Computed values

formula & symmetry & method & result \\
\hline
β-manganese pyrovanadate & - & r²SCAN+U & volume of the conventional unit cell 279.6 Å³; number of formula units Z 2 \\
L12 YPt3 & Pm-3m & DFT (PBEsol) & conventional cell volume 67.04 Å³; number of atoms in the cell 4; volume per atom 16.76 Å³ \\
AlNaTe$_{4}$Zn$_{2}$ & #82 & r2SCAN meta-GGA & conventional cell volume (16 atoms) 499.0 Å³; volume per atom 31.19 Å³ \\
CaBeZn2S4 & P3m1 & LC-ωPBE & unit cell volume 162.0 Å³; number of atoms in the cell 8 \\
Ge$_{2}$PtSeTe$_{2}$ & #44 & DFT (PBEsol) & cell volume 288.1 Å³; number of formula units Z 2 \\
C$_{2}$CoSc & #38 & r2SCAN meta-GGA & volume of the conventional unit cell (Z = 2) 83.36 Å³; volume per atom 10.42 Å³ \\
Au$_{3}$Sc$_{3}$Sn$_{2}$Zn & #38 & HSE06 hybrid DFT & cell volume V 359.7 Å³; number of atoms in the cell 18 \\
CaZn$_{2}$ & #74 & vdW-DF3-opt2 & volume of the conventional unit cell 245.6 Å³; number of formula units Z 4 \\